Compound; Space group; Method; Wavenumber of the lowest-lying optical phonon at the Brillouin zone centre (negative if imaginary) [cm^-1]; Direction-averaged CLTE at 300 K [10⁻⁶/K]; Average Grüneisen parameter at 300 K; Constant-pressure heat capacity (Cp) at 300 K [J/(mol K)]; S(298.15 K) [J/(mol K)]
ZrSSe; Pnma, orthorhombic; PET-OMAD-S (machine-learned potential); 72.16; 10.87; 1.360; 70.38; 93.99